Simulation summary

When Ag3Mg2BiO6 (space group C2/m) is calculated with HISS+SOC, the unit-cell volume (Z = 2) is 321.4 Å³.